formula; symmetry; method; result
rhombohedral NaNbN2; R-3m, No. 166; DFT (PBE); "unit-cell volume (hexagonal axes) 145.2 Å³; number of atoms in the cell 12"
orthorhombic Ba3FeO5; Pnma, No. 62; hybrid DFT (HSE06); "cell volume 634.0 Å³; number of atoms in the cell 36; volume per atom 17.61 Å³"